With DFT (PBE), we obtain for δ-tungsten carbide (under biaxial strain of +3% in the (0001) plane) a lowest q = 0 optical phonon frequency ν_opt (minus sign if imaginary) of 528.1 cm^-1.
With DFT (PBE), we obtain for NaTlPtS2 in Cmc21, orthorhombic (remark: without LO-TO splitting) a highest optical phonon frequency at Γ of 326 cm^-1.
With SCAN, we obtain for bcc tantalum a DOS within ~0.2 eV of E_F of 1.293 states/eV per atom and an average Fermi velocity of 6.257 10⁵ m/s.
Calculations on TiCrN2 in P4/nmm (2 + 2 superlattice) with DFT (PBE) (remark: not the ground state) yield a magnetic moment per atom of 0.59 μ_B/atom.
With DFT (PBE), we obtain for cubic Laves phase LuCo2 in Fd-3m, cubic an E_form of -0.27 eV per atom.
Calculations on B1 silver chloride (4 GPa) with PBE+D3(BJ) yield a conduction-band effective mass of 0.26 m0. As measured, AgCl (Fm-3m) at ambient pressure has an electron mass of 0.43 m_e (polaron mass, cyclotron resonance).
With DFT (r2SCAN), we obtain for MgTiH4 in R-3m, rhombohedral a density ρ of 2.75 g/cc, a decomposition energy ΔE_d (compound minus competing phases) of 32 meV atom⁻¹ and a cohesive energy per atom of 3.00 eV per atom.
With PET-MAD-S 1.6 (machine-learned potential), we obtain for ordered Sn0.25Si0.75 in P3m1, trigonal (under biaxial strain of +1% in the (0001) plane) a V/N of 23.9 Å³/atom.